Simulation summary

C5MoTi4 [R-3m, #166] by GFN1-xTB (tight binding) → volume of the conventional unit cell (hexagonal axes) 297.9 Å³, number of formula units Z 3, volume per atom 9.931 Å³
Ag2NiSn [Pmmn] by SevenNet-0 (machine-learned potential) → cell volume 137.3 Å³, number of atoms in the cell 8, volume per atom 17.16 Å³
AlFe12Ga3 [Imm2, #44] by PET-OMat-S (machine-learned potential) → unit cell volume 389.2 Å³, number of atoms in the cell 32
BrClI4Zr2 [Pm, #6] by rev-vdW-DF2 → unit cell volume 282.4 Å³, number of formula units Z 1, volume per atom 35.30 Å³
P2RhSi2 [C2/c, #15] by r²SCAN → cell volume (Z = 4) 331.8 Å³
PtSiTi [F-43m, #216] by r²SCAN → unit cell volume (Z = 4) 202.0 Å³
defect chalcopyrite cadmium gallium telluride [I-4, #82] by GGA-PBEsol → unit cell volume (14 atoms) 439.3 Å³, volume per atom 31.38 Å³
K2ThPbSeS3 [Pm] by r2SCAN+SOC → volume of the conventional unit cell 235.7 Å³, number of atoms in the cell 8, volume per atom 29.47 Å³
YZr3Co6Al2 [R3m] by vdW-DF3-opt1 → unit cell volume (hexagonal axes, 36 atoms) 514.7 Å³
PbSe5Sn4 [I4/mmm, #139] by GGA-PBEsol → volume of the unit cell 533.2 Å³, number of atoms in the cell 20
Ga4MgO8Zn [F-43m, #216] by SevenNet-l3i5 (machine-learned potential) → cell volume V 604.8 Å³, number of formula units Z 4, volume per atom 10.80 Å³
Au4Si [I4/m] by HSE → unit cell volume 171.9 Å³, number of formula units Z 2
AgAl10Cu [C2/m, #12] by r²SCAN → volume of the unit cell (Z = 2) 374.9 Å³
Hf2NiPtSi2 [P2_1/m, #11] by SevenNet-l3i5 (machine-learned potential) → cell volume V 185.8 Å³, number of formula units Z 2
AuBr2Li [R-3m, #166] by PET-OMat-S (machine-learned potential) → unit cell volume (hexagonal axes) 279.3 Å³, number of atoms in the cell 12
GaIn2N5Y2 [R-3m, #166] by r²SCAN → volume of the unit cell (hexagonal axes, 30 atoms) 382.5 Å³, volume per atom 12.75 Å³